Computed values

Q: What does DFT-HSE06 give for BaSrCa2Sb2O (I4mm)?
A: The electron effective mass is 0.21 m0.

Task: estimate the DFT-r2SCAN result for Cu2O3 (R-3c).
Answer: m_h (∥ ab) 1.6 m0 and hole effective mass along the c axis 2.9 m0